DFT results

| Compound | Symmetry | Method | Result |
|---|---|---|---|
| TlCdMnCl5 | C2/c | r2SCAN+U+rVV10 | principal component of the electric field gradient at the thallium site 11.0 ×10²¹ V/m²; electric field gradient asymmetry η at the thallium nucleus 0.21; principal component of the electric field gradient at the cadmium site -7.78 ×10²¹ V/m²; electric field gradient asymmetry η at the cadmium nucleus 0.20; principal component of the electric field gradient at the manganese site -1.89 ×10²¹ V/m²; electric field gradient asymmetry η at the manganese nucleus 0.85 |
| CuCrTiS4 | Pnma | r2SCAN meta-GGA | principal component of the electric field gradient at the copper site 1.30 ×10²¹ V/m²; electric field gradient asymmetry η at the copper nucleus 0.22; abs(CQ) for Cu 6.92 MHz; highest Cu NQR frequency 3.49 MHz; principal component of the electric field gradient at the chromium site -2.46 ×10²¹ V/m²; electric field gradient asymmetry η at the chromium nucleus 0.44 |
| C8H24N2O4S | #137 | r2SCAN+rVV10 | principal component of the electric field gradient at the oxygen site 13.2 ×10²¹ V/m²; electric field gradient asymmetry η at the oxygen nucleus 0.00; abs(CQ) for O 8.17 MHz; highest O NQR frequency 2.45 MHz; principal component of the electric field gradient at the nitrogen site -0.28 ×10²¹ V/m²; electric field gradient asymmetry η at the nitrogen nucleus 0.89 |
| La2Ir2Pt2P3 | #119 | r2SCAN meta-GGA | principal component of the electric field gradient at the lanthanum site 4.01 ×10²¹ V/m²; electric field gradient asymmetry η at the lanthanum nucleus 0.46; abs(CQ) for La 20.0 MHz; highest La NQR frequency 4.18 MHz |
| C10H6Br4Cl2CuN2 | #15 | r2SCAN+rVV10 | principal component of the electric field gradient at the copper site -9.41 ×10²¹ V/m²; electric field gradient asymmetry η at the copper nucleus 0.56; abs(CQ) for Cu 50.0 MHz; highest Cu NQR frequency 26.3 MHz; principal component of the electric field gradient at the nitrogen site -5.07 ×10²¹ V/m²; electric field gradient asymmetry η at the nitrogen nucleus 0.26 |
| RuIrSb6 | #12 | r2SCAN+rVV10 | principal component of the electric field gradient at the ruthenium site 4.38 ×10²¹ V/m²; electric field gradient asymmetry η at the ruthenium nucleus 0.14; abs(CQ) for Ru 48.7 MHz; highest Ru NQR frequency 14.6 MHz |
| WFePt6 | C2/m | r2SCAN meta-GGA | principal component of the electric field gradient at the tungsten site -1.28 ×10²¹ V/m²; electric field gradient asymmetry η at the tungsten nucleus 0.49; principal component of the electric field gradient at the iron site -0.27 ×10²¹ V/m²; electric field gradient asymmetry η at the iron nucleus 0.85 |
| MgGaAs | #5 | r2SCAN meta-GGA | principal component of the electric field gradient at the magnesium site 1.24 ×10²¹ V/m²; electric field gradient asymmetry η at the magnesium nucleus 0.81; abs(CQ) for Mg 5.96 MHz; highest Mg NQR frequency 1.63 MHz; principal component of the electric field gradient at the gallium site -12.2 ×10²¹ V/m²; electric field gradient asymmetry η at the gallium nucleus 0.61 |
| La3YIn2 | #26 | r2SCAN meta-GGA | principal component of the electric field gradient at the yttrium site -3.51 ×10²¹ V/m²; electric field gradient asymmetry η at the yttrium nucleus 0.80 |
| CaPd2As | #62 | r2SCAN meta-GGA | principal component of the electric field gradient at the calcium site 1.18 ×10²¹ V/m²; electric field gradient asymmetry η at the calcium nucleus 0.61; abs(CQ) for Ca 1.17 MHz; highest Ca NQR frequency 0.240 MHz; principal component of the electric field gradient at the arsenic site 7.34 ×10²¹ V/m²; electric field gradient asymmetry η at the arsenic nucleus 0.99 |
| NbNi9Ga2 | #123 | r2SCAN meta-GGA | principal component of the electric field gradient at the niobium site 1.92 ×10²¹ V/m²; electric field gradient asymmetry η at the niobium nucleus 0.00; abs(CQ) for Nb 14.8 MHz; highest Nb NQR frequency 2.47 MHz; principal component of the electric field gradient at the gallium site 0.27 ×10²¹ V/m²; electric field gradient asymmetry η at the gallium nucleus 0.00 |
| SrTe2O5 | P21/c | r2SCAN meta-GGA | principal component of the electric field gradient at the strontium site 3.91 ×10²¹ V/m²; electric field gradient asymmetry η at the strontium nucleus 0.87; abs(CQ) for Sr 28.9 MHz; highest Sr NQR frequency 4.50 MHz |
| SrAgSn | Imm2 | r2SCAN meta-GGA | principal component of the electric field gradient at the silver site 17.5 ×10²¹ V/m²; electric field gradient asymmetry η at the silver nucleus 0.07; principal component of the electric field gradient at the tin site 17.4 ×10²¹ V/m²; electric field gradient asymmetry η at the tin nucleus 0.00 |
| ScCrF5 | #14 | r2SCAN+U | principal component of the electric field gradient at the scandium site 1.00 ×10²¹ V/m²; electric field gradient asymmetry η at the scandium nucleus 0.76; abs(CQ) for Sc 5.31 MHz; highest Sc NQR frequency 1.07 MHz; principal component of the electric field gradient at the chromium site -1.25 ×10²¹ V/m²; electric field gradient asymmetry η at the chromium nucleus 0.55 |
| monoclinic strontium orthosilicate | - | r2SCAN meta-GGA | principal component of the electric field gradient at the silicon site 1.19 ×10²¹ V/m²; electric field gradient asymmetry η at the silicon nucleus 0.74 |
| PbMgSn2Cl8 | #10 | r2SCAN+rVV10 | principal component of the electric field gradient at the lead site 10.1 ×10²¹ V/m²; electric field gradient asymmetry η at the lead nucleus 0.83; principal component of the electric field gradient at the magnesium site -0.159 ×10²¹ V/m²; electric field gradient asymmetry η at the magnesium nucleus 0.83; abs(CQ) for Mg 0.764 MHz; highest Mg NQR frequency 0.208 MHz |
| Zr5NiAs3 | P63/mcm | r2SCAN meta-GGA | principal component of the electric field gradient at the nickel site 3.96 ×10²¹ V/m²; electric field gradient asymmetry η at the nickel nucleus 0.00; abs(CQ) for Ni 15.5 MHz; highest Ni NQR frequency 7.75 MHz; principal component of the electric field gradient at the arsenic site 2.25 ×10²¹ V/m²; electric field gradient asymmetry η at the arsenic nucleus 0.06 |
| lithium carbide | #71 | r2SCAN meta-GGA | principal component of the electric field gradient at the lithium site 0.065 ×10²¹ V/m²; electric field gradient asymmetry η at the lithium nucleus 0.04; abs(CQ) for Li 0.063 MHz; highest Li NQR frequency 0.031 MHz; principal component of the electric field gradient at the carbon site -6.80 ×10²¹ V/m²; electric field gradient asymmetry η at the carbon nucleus 0.02 |
| Hf2MoZn | #123 | r2SCAN meta-GGA | principal component of the electric field gradient at the hafnium site 14.1 ×10²¹ V/m²; electric field gradient asymmetry η at the hafnium nucleus 0.15; abs(CQ) for Hf 1147 MHz; highest Hf NQR frequency 245 MHz; principal component of the electric field gradient at the molybdenum site -8.23 ×10²¹ V/m²; electric field gradient asymmetry η at the molybdenum nucleus 0.00 |
| Cu4(NH3)(CN2)2 | #186 | r2SCAN meta-GGA | principal component of the electric field gradient at the hydrogen site 3.35 ×10²¹ V/m²; electric field gradient asymmetry η at the hydrogen nucleus 0.08; abs(CQ) for H 0.231 MHz; highest H NQR frequency 0.178 MHz |
| SrPt2In2 | #11 | r2SCAN meta-GGA | principal component of the electric field gradient at the strontium site 2.84 ×10²¹ V/m²; electric field gradient asymmetry η at the strontium nucleus 0.55; abs(CQ) for Sr 20.9 MHz; highest Sr NQR frequency 3.40 MHz |
| VMo2 | #139 | r2SCAN meta-GGA | principal component of the electric field gradient at the vanadium site -0.04 ×10²¹ V/m²; electric field gradient asymmetry η at the vanadium nucleus 0.00; abs(CQ) for V 0.056 MHz; highest V NQR frequency 0.012 MHz; principal component of the electric field gradient at the molybdenum site -0.17 ×10²¹ V/m²; electric field gradient asymmetry η at the molybdenum nucleus 0.00 |
| Ba2Pt6ZnGe | C2/m | r2SCAN meta-GGA | principal component of the electric field gradient at the barium site 2.90 ×10²¹ V/m²; electric field gradient asymmetry η at the barium nucleus 0.96; abs(CQ) for Ba 16.6 MHz; highest Ba NQR frequency 9.47 MHz; principal component of the electric field gradient at the zinc site -10.2 ×10²¹ V/m²; electric field gradient asymmetry η at the zinc nucleus 0.27 |
| KSrCrO4 | #62 | r2SCAN+U | principal component of the electric field gradient at the potassium site 1.21 ×10²¹ V/m²; electric field gradient asymmetry η at the potassium nucleus 0.54; abs(CQ) for K 1.77 MHz; highest K NQR frequency 0.928 MHz; principal component of the electric field gradient at the strontium site -6.50 ×10²¹ V/m²; electric field gradient asymmetry η at the strontium nucleus 0.89 |